First-principles data

Rb₂HgSnTe₄ (rubidium mercury tin telluride) (I4̄2m), (110) surface plane; r²SCAN+rVV10 (remark: may be polar); surface energy 0.6 J/m²
In₄GaAs₂Sb₃ (Imm2), (100) surface plane, 6.7 Å thick; PBEsol; surface energy 0.5 J/m²
Zn3BeSe4 (I-42m), (102) surface; r2SCAN; surface energy 0.4 J/m²
Pt2B (Cmcm), (110) surface; r²SCAN+rVV10; surface energy 1.8 J/m²
CuP₂ (copper phosphide) (P2₁/c), (001) surface plane, 13.7 Å thick; PBEsol; surface energy 1.3 J/m²
Rb3Mg4Ga4NOF24 (Cm), (001) surface; r2SCAN (remark: may be polar); surface energy 0.5 J/m²
Ta2Fe3Ge (P63/mmc), (11-20) surface; r2SCAN; surface energy 2.4 J/m²
Nb₄Fe₅Sb₄ (niobium iron antimonide) (P4̄3m), (111) surface plane; r2SCAN; surface energy 1.7 J/m²
Ga2Hf5N3 (R-3m), (10-11) surface; r2SCAN; surface energy 1.9 J/m²
Cu2BeSnSe4 (I-4), (112) surface; r2SCAN (remark: may be polar); surface energy 0.5 J/m²
Er-Pt-Al compound Er₄Pt₉Al₂₄ (P1̄), (100) surface plane, outermost layer Al, subsurface ErPt₃Al₇; r2SCAN; surface energy 1.7 J/m²
CaCd2As2 (P-3m1), (10-11) surface; r2SCAN; surface energy 0.5 J/m²
CoNi₄Si₁₀ (cobalt nickel silicide) (I4/m), (101) surface plane, 9.1 Å thick; HSE06 (remark: doubtful: it includes the strain energy of another functional's geometry); surface energy 1.7 J/m²
LiMg₅Sn₅VN₁₂ (Pc), (001) surface plane; r2SCAN; surface energy 1.8 J/m²
L12 VPd₃, (111) surface plane, 4.4 Å thick; HSE06 (remark: doubtful: it includes the strain energy of another functional's geometry); surface energy 1.3 J/m²
HfTa3N6 (P21/m), (20-1) surface; r2SCAN; surface energy 1.4 J/m²
AgCd2AlSe4 (I-42m), (110) surface; r2SCAN; surface energy 0.4 J/m²
ScHfCo₆B₄ (scandium hafnium cobalt boride) (Pmmm), (100) surface plane; r2SCAN; surface energy 2.6 J/m²
Nb2Ru6B (Fm-3m), (331) surface; r2SCAN; surface energy 3.0 J/m²
LiZn₃InS₅ (lithium zinc indium sulfide) (I4̄), (100) surface plane; r²SCAN+rVV10; surface energy 0.8 J/m²
RuIr (P-3m1), (10-10) surface, 4.7 Å film; r2SCAN; surface energy 2.8 J/m²
Si(SeO3)2 (Pa-3), (110) surface; r²SCAN+rVV10; surface energy 1.0 J/m²
Mo-Co compound MoCo (R3̄m), (101̄4) surface plane; r2SCAN; surface energy 2.9 J/m²
Tl-Bi compound TlBi₂ (P6/mmm), (101̄0) surface plane, outermost layer a half-occupied layer of Tl, subsurface Bi; r²SCAN+rVV10; surface energy 0.5 J/m²
Rb₃NaCuSiAs₃ (P6̄), (101̄0) surface plane; r²SCAN+rVV10; surface energy 0.4 J/m²
Sc-Rh-Al-Sn compound Sc₃RhAl₃Sn₂ (P6̄2m), (101̄0) surface plane, 18.0 Å thick; r2SCAN; surface energy 1.1 J/m²
V-Mo-Mn compound V₂MoMn (F4̄3m), (110) surface plane, 6.2 Å thick; WC (remark: doubtful: it includes the strain energy of another functional's geometry); surface energy 3.3 J/m²
Sc₄HO₂ (P4̄2m), (111) surface plane; r²SCAN+rVV10; surface energy 0.9 J/m²
uzonite (As₄S₅), (001) surface plane; r²SCAN+rVV10; surface energy 0.2 J/m²
Rb₃LaCl₆ (rubidium lanthanum chloride) (C2/m), (010) surface plane, 8.0 Å thick; r2SCAN; surface energy 0.1 J/m²
TbRh₂Ge₂ (terbium rhodium germanide) (I4/mmm), (105) surface plane; r2SCAN; surface energy 1.4 J/m²
PdPb2 (I4/mcm), (100) surface, 10.3 Å film; r2SCAN; surface energy 0.5 J/m²